First-principles data

We ran r2SCAN+U on monoclinic NiPbNa2O4 (space group C2/m) and found that its E_f is -1.46 eV/atom.

When trigonal Ti2CoSr3O9 (space group P-3m1) is calculated with r2SCAN+U, the E_f is -2.93 eV/atom.